First-principles data

[SevenNet-0 (machine-learned potential)] Al3Se2 in R-3m (remark: doubtful: it relaxed to a cell whose proportions differ from the given one's by over 8%): conventional cell volume (hexagonal axes, 15 atoms) = 289.0 Å³